First-principles data

## α-SrSiO3, at 300 K
DFT-r2SCAN results
lattice thermal conductivity (a): 2.6 W/(m K)
lattice thermal conductivity (b): 2.6 W/(m K)
lattice thermal conductivity (c): 3.4 W/(m K)

## Ca3PF3 (P21/m)
DFT-HSE06 results
lowest optical phonon at the zone centre (negative if imaginary): -110.2 cm⁻¹

## PbSe0.486Po0.514 (Fm-3m), random alloy
DFT-HSE06 results
calculated band gap: 0.8 eV

## PrAuSn (P63/mmc, hexagonal)
DFT-r2SCAN results
states at the Fermi level per eV per atom of its element (Pr 5d): 0.73
states at the Fermi level per eV per atom of its element (Au 5d): 0.063
states at the Fermi level per eV per atom of its element (Sn 5s): 0.009
states at the Fermi level per eV per atom of its element (Sn 5p): 0.12

## WRu2Zn (P4/mmm, tetragonal)
DFT-r2SCAN results
elastic Debye temperature: 373.1 K

## tetragonal Rb2HgO2(001) deposited on cubic InSb(100)
r2SCAN+rVV10 with HSE06 band edges results
valence offset (film less substrate): -0.05 eV
conduction offset (film less substrate): 3.26 eV

## Pd7InBi2Te2 (I4/mmm)
DFT-r2SCAN results
electrons per atom (filled shells, Bi 6s): 1.8
band centre from the Fermi level (filled shells, Bi 6s): -11.25 eV
electrons per atom (filled shells, Bi 6p): 3.1
band centre from the Fermi level (filled shells, Bi 6p): -3.03 eV
electrons per atom (filled shells, Te 5s): 1.8
band centre from the Fermi level (filled shells, Te 5s): -11.62 eV

## Y5In2O2 (Imma, orthorhombic)
DFT-r2SCAN results
absorption of a small sphere in water (400 to 700 nm): 19 μm²/μm³
absorption of a small sphere in water (700 to 1350 nm): 5.7 μm²/μm³

## BaCaMg2Ge2 (P-3m1, trigonal)
DFT-r2SCAN results
interband ε2 (0.5 eV): 1.1
interband ε2 (0.75 eV): 2.0
interband ε2 (1 eV): 4.9
interband ε2 (1.25 eV): 6.9
interband ε2 (1.5 eV): 15
interband ε2 (2 eV): 20

## Cr5CoGa3 (P4/nmm, tetragonal)
PBEsol+DMFT at 600 K with a fixed double counting, paramagnetic results
paramagnet's gap by DMFT: 0.0 eV
mass enhancement by DMFT: 1.83
electronic heat capacity coefficient γ by DMFT, per formula unit: 49.3 mJ/(mol K²)
instantaneous local moment by DMFT: 2.37 μB
lasting local moment by DMFT: 1.03 μB

## amorphous Ta0.52Al0.35Zr0.13Ox
DFT-r2SCAN results
remark: a learned potential made the glass
static dielectric constant: 14.645

## Heusler MnCo2Si, substitutional Pd impurity at the Co site (PdCo), 1 in 16
DFT-r2SCAN results
substitution energy: 0.3 eV

## KV5S8 (C2/m, monoclinic), neutral vanadium-site vacancy (v_V) (site 3 of 3), 28-atom cell
PBEsol+DMFT results
largest lasting moment of a d shell in the paramagnet: 1.464 μB
largest instantaneous moment of a d shell: 2.207 μB

## Y5SiS5 (C2/m, monoclinic)
DFT-r2SCAN results
shear modulus: 49.0 GPa
Young's modulus: 120 GPa
Poisson ratio: 0.23
density: 3.99 g/cm³
hydrostatic bulk modulus: 73.3 GPa
universal anisotropy index: 0.61

## Ti6IrP2 (P-62m, hexagonal)
DFT-r2SCAN results
bulk modulus: 156 GPa

## SrCaSn (Pnma, orthorhombic)
DFT-r2SCAN results
electron mass (along b): 0.12 m_e
electron mass (along c): 0.63 m_e
electron mass (along a): 0.80 m_e

## C19H13BrO (P-1)
r2SCAN+rVV10 results
electron density of states mass: 7.9 m_e
effective density of conduction states at 300 K: 5.6e+20 per cm³
distance to the next conduction band: 0.04 eV
hole mass: 8.7 m_e
hole density of states mass: 9.6 m_e
effective density of valence states at 300 K: 7.5e+20 per cm³

## PdSO4 (C2/c, monoclinic), at 300 K
DFT-r2SCAN results
lattice thermal conductivity within one 100 nm grain (a): 6.2 W/(m K)
lattice thermal conductivity within one 100 nm grain (b): 2.6 W/(m K)
lattice thermal conductivity within one 100 nm grain (c): 5.5 W/(m K)

## SrNbO3 (Pnma), interstitial O
DFT-r2SCAN results
remark: with the framework broken
binding energy of one added O atom: 3.08 eV

## Sr2ScGeSe5(100) surface (Cmc21, orthorhombic), terminated by a half-occupied layer of Sr2ScGeSe5 over Sr2ScGeSe5
r2SCAN+rVV10 results
surface energy: 0.7 J/m2

## Ba3(BO3)As(11-24) surface (P63/mmc, hexagonal), terminated by BaO over BaBOAs, from the bulk band edges
DFT-HSE06 results
surface ionization energy: 3.0 eV

## KPrS2 (R-3m, rhombohedral), +1.6% biaxial strain in the (0001) plane
vdW-DF2 results
spin polarisation near the Fermi level: 100 %
largest spin moment on one atom: 1.932 μB

## CoAuIn (Imma, orthorhombic)
LDA (VWN) results
calculated band gap: 0.0 eV

## CaV2O6 (C2/m, monoclinic), H at an interstitial site (H_i)
r2SCAN with HSE06 band edges results
zero phonon line (hole capture at charge 0): 2.97 eV
relaxation energy (hole capture at charge 0): 0.88 eV
mean phonon energy (hole capture at charge 0): 93 meV
lower bound on the Huang Rhys factor (hole capture at charge 0): 9.5
classical barrier to nonradiative capture (hole capture at charge 0): 1.23 eV
emission peak if radiative (hole capture at charge 0): 2.09 eV

## Nb5Al3B (P63/mcm, hexagonal)
DFT-r2SCAN results
absorption of a small sphere in water (400 to 700 nm): 14 μm²/μm³
absorption of a small sphere in water (700 to 1350 nm): 4.2 μm²/μm³

## Sr3Co2WO9 (C2/m, monoclinic)
r2SCAN+U shifted to the HSE06 gap results
refractive index at 589 nm (along c): 2.41
refractive index at 589 nm (along b): 2.45
refractive index at 589 nm (perpendicular to the bc plane): 2.48

## PtGaGe (F-43m, cubic)
DFT-r2SCAN results
bulk modulus: 132 GPa

## tetragonal WSi2(110) on top of orthorhombic TiGe2(010)
r2SCAN+rVV10 results
work of separation: 2.50 J/m²
shortest distance across: 2.46 Å
contact potential: -0.32 eV

## russellite Bi2WO6, O self-interstitial (O_i)
r2SCAN with HSE06 band edges results
zero phonon line (electron capture at charge -1): 1.83 eV
relaxation energy (electron capture at charge -1): 1.47 eV
mean phonon energy (electron capture at charge -1): 53 meV
lower bound on the Huang Rhys factor (electron capture at charge -1): 28.0
classical barrier to nonradiative capture (electron capture at charge -1): 0.02 eV

## Sr6CuAu2 (Pnnm)
DFT-r2SCAN results
volume: 41 Å³/atom

## MnSeS (C2/m, monoclinic)
r2SCAN+rVV10 results
nearest neighbours (Mn–S): 2.34 Å
nearest neighbours (Mn–Se): 2.46 Å

## Na3CePu3S8 (R-3m)
r2SCAN+rVV10 shifted to the HSE06 gap results
calculated onset above band gap: 0.06 eV
onset of direct absorption at 10 per μm: 1.53 eV
direct absorption at 589 nm: 8.4 per μm
efficiency of an ideal solar cell 0.5 μm thick by direct absorption: 31.4 %